compound & symmetry & case & theory & remark & result \\
\hline
ordered Mg₀.₂₅Hg₀.₂₅Zn₀.₅Se & I4̄2m & aluminum dopant on a magnesium site, under the most favorable growth conditions for the defect & r²SCAN+rVV10 with HSE06 band edges & - & midgap formation energy -0.13 eV \\
Ba (110) coating on ZrO₂ (001) (tetragonal zirconia type) & - & - & r²SCAN+rVV10 & this method failed its lab check & interfacial work of separation 1.21 J/m²; work of adhesion W_ad (at most 2γ_metal) 0.80 J/m²; contact angle θ 0 ° \\
Pd-Pt-Au compound Pd₄PtAu & P4/mmm & - & r2SCAN & - & K_0 190 GPa \\
Pm-3n Nb3Sn(110) on Pn-3m SiC2N4(110) & - & - & r²SCAN+rVV10 & this method failed a lab check: work of separation & interfacial work of separation 0.85 J/m² \\
Zr2Pt2GaSb & I-42d & Ga vacancy & HSE06 & - & charge-state transition level (+/0) referenced to the VBM 0.44 eV; charge-state transition level (+/0) under the CBM 0.96 eV; charge-state transition level (0/−) referenced to the VBM 0.85 eV; charge-state transition level (0/−) under the CBM 0.55 eV; charge-state transition level (−/2−) referenced to the VBM 0.90 eV; charge-state transition level (−/2−) under the CBM 0.50 eV \\
yttrium vanadium selenide YVSe₄ & P1̄ & temperature: 300 K & r²SCAN+rVV10 & - & lattice thermal conductivity along the a axis within a single 100 nm grain 1.6 W/(m K); lattice thermal conductivity κ_L of an individual 100 nm crystallite along the b axis 1.2 W/(m K); phonon thermal conductivity in the c direction inside one 100 nm grain 0.47 W/(m K) \\
RhCuSb6 & C2/m & - & r²SCAN+rVV10 & - & zz component of the Rh electric-field-gradient tensor in its principal axis system -1.59 ×10²¹ V/m²; EFG asymmetry (Rh) 0.88; zz component of the Cu electric-field-gradient tensor in its principal axis system 0.56 ×10²¹ V/m²; EFG asymmetry (Cu) 0.61; magnitude of e²qQ/h at the Cu site 2.97 MHz; frequency of the uppermost Cu NQR line 1.58 MHz \\
Ru(TeO3)2 & P21/c & at 600 K & r2SCAN & - & ω at 50% κ_ph accumulation (100 nm grains) 47 cm^-1; ω at 90% κ_ph accumulation (100 nm grains) 187 cm^-1 \\
holmium ruthenium germanide Ho₃Ru₂Ge₃ & Cmcm & - & r2SCAN & - & resistivity × MFP, worst axis 47.0 ×10⁻¹⁶ Ω m² \\
Yb-Ni-Cd compound YbNi₄Cd & F4̄3m & - & r2SCAN & doubtful: two programs disagree under PBEsol & average DOS within approximately ±0.2 eV of the Fermi level 2.716 states/eV per atom \\
Sc5Si2Bi2 & Cmce & - & r2SCAN & - & number of 6p electrons per bismuth atom in filled states 4.0; mean energy of the filled bismuth 6p states measured from the Fermi level -2.88 eV \\
B₇As₂Sb₅ & R3m & - & MACE-MPA-0+D3(BJ) (machine-learned potential) & - & ΔE_f 0.3 eV per atom \\